First-principles data

Experimentally, SiO2 (amorphous, fused silica) has a band gap of 9.0 eV (298 K). According to GW (G0W0 from r²SCAN), beta-quartz silica has a computed band gap of 9.49 eV.
According to DFT (r2SCAN), La2FrF7 [Cmmm] has a distance to the next valence band of 0.00 eV.
According to hybrid DFT (HSE06), GaAl2P2As [P3m1] (+1% uniaxial strain along [11-20]) has a computed smallest direct gap of 2.439 eV.
According to DFT (r2SCAN), PuK5O6 [C2/m] has a site moments (Pu) of 1.20 μB.